DFT results

[HISS] Ag1 Cu3 Pd6 Sb2 (Cm, monoclinic) (remark: doubtful: it includes the strain energy of another functional's geometry): ΔE_mix vs. Cmmm Pd3Ag2Sb and Cmmm Pd3Cu2Sb = 12.52 meV per atom